r2SCAN gives orthorhombic Cu2 Hg1 S4 Sn1 in Pmn2_1 an E_above_hull of 10 meV/atom, an atomization energy per atom of 3.30 eV atom⁻¹, a DOS at EF of 0.003 per eV per atom, an unrenormalised electronic heat capacity coefficient of 0.056 mJ/(mol K²), a ρ_calc of 5.59 g/cm³ and a formation energy per atom including spin-orbit coupling of -0.384 eV atom⁻¹. Measurements on Cu2 Hg1 S4 Sn1 (stannite, I-42m) find a density of 5.646 g/cm³ (300 K, X-ray). r2SCAN+rVV10 predicts that monoclinic Br3 Co1 La6 Pt2 in C2/m has an E_above_hull of 1 meV/atom, an atomization energy per atom of 5.20 eV atom⁻¹, a DOS at EF of 0.68 per eV per atom, an unrenormalised electronic heat capacity coefficient of 19.3 mJ/(mol K²), a ρ_calc of 7.14 g/cm³ and a formation energy per atom including spin-orbit coupling of -1.265 eV atom⁻¹. r2SCAN gives orthorhombic Al2 Ga1 Zn5 in Pbam an E_above_hull of 52 meV/atom, an atomization energy per atom of 2.12 eV atom⁻¹, a DOS at EF of 0.28 per eV per atom, an unrenormalised electronic heat capacity coefficient of 5.36 mJ/(mol K²) and a ρ_calc of 6.16 g/cm³. r2SCAN predicts that tetragonal Ag1 Pt2 Y2 in P4/mbm has an E_above_hull of 37 meV/atom, an atomization energy per atom of 5.54 eV atom⁻¹, a DOS at EF of 0.52 per eV per atom, an unrenormalised electronic heat capacity coefficient of 6.10 mJ/(mol K²), a ρ_calc of 10.44 g/cm³ and a formation energy per atom including spin-orbit coupling of -1.011 eV atom⁻¹. r2SCAN gives orthorhombic Ag2 La2 Sn3 in Cmcm an E_above_hull of 9 meV/atom, an atomization energy per atom of 3.99 eV atom⁻¹, a DOS at EF of 0.26 per eV per atom, an unrenormalised electronic heat capacity coefficient of 4.27 mJ/(mol K²), a ρ_calc of 7.64 g/cm³ and a formation energy per atom including spin-orbit coupling of -0.655 eV atom⁻¹. r2SCAN predicts that hexagonal Ag1 Al1 La1 in P-62m has an E_above_hull of 44 meV/atom, an atomization energy per atom of 3.86 eV atom⁻¹, a DOS at EF of 0.65 per eV per atom, an unrenormalised electronic heat capacity coefficient of 4.62 mJ/(mol K²) and a ρ_calc of 6.37 g/cm³. r2SCAN gives tetragonal Ge1 P1 Zr4 in P4/mcc an E_above_hull of 16 meV/atom, an atomization energy per atom of 5.99 eV atom⁻¹, a DOS at EF of 0.34 per eV per atom, an unrenormalised electronic heat capacity coefficient of 4.74 mJ/(mol K²) and a ρ_calc of 6.74 g/cm³. r2SCAN gives delafossite PdRhO2 a S_vib(50 K) of 6.0 J/(mol K), a S_vib(100 K) of 20.8 J/(mol K), a S_vib(200 K) of 50.8 J/(mol K), a S_vib(298 K) of 76.8 J/(mol K), a S_vib(600 K) of 135.6 J/(mol K) and a S_vib(1000 K) of 183.6 J/(mol K).